{"formula": "FeAlSi2", "sg": "Cmcm", "case": "(111) surface, ending in Si over Al", "xc": "DFT (r2SCAN)", "displacement of surface silicon atoms away from the middle of the slab [angstrom]": -0.24}
{"formula": "K2NiF4-type Ba2RuO4", "sg": "I4/mmm", "case": "(101) face, terminated by a half-occupied layer of O, with Ba beneath", "xc": "DFT (r2SCAN)", "displacement of surface oxygen atoms away from the middle of the slab [angstrom]": -0.01}
{"formula": "Ti2WO6", "sg": "P-31m", "case": "(10-10) face, TiO2-terminated, with WO2 beneath", "xc": "DFT (r2SCAN)", "displacement of surface titanium atoms away from the middle of the slab [angstrom]": -0.20, "displacement of surface oxygen atoms away from the middle of the slab [angstrom]": -0.03}
{"formula": "purple gold (AuAl2)", "case": "(110) face, terminated by a half-occupied layer of AuAl2, with AuAl2 beneath", "xc": "DFT (r2SCAN)", "displacement of surface gold atoms away from the middle of the slab [angstrom]": -0.20, "displacement of surface aluminum atoms away from the middle of the slab [angstrom]": -0.24}